Computed values

AMSET without the carriers' screening of phonons (r²SCAN's bands fitted to HSE06's, with spin-orbit coupling) run on ordered Hg0.25Cd0.75Se (P-43m, cubic) finished: μn at 600 K from AMSET = 192 cm² V⁻¹ s⁻¹, AMSET power factor at 600 K and optimal electron doping = 3.2 μW/(cm K²), S (AMSET, ne = 10¹⁹ cm⁻³, T = 600 K) = -117 uV/K, ZT at optimal n-type doping (T = 600 K, assumed κL) = 0.17, electron mobility μe at 600 K along the second-highest-mobility axis (AMSET) = 192 cm² V⁻¹ s⁻¹, 1/τ_POP (electrons, pure crystal, 600 K) = 86.9 per ps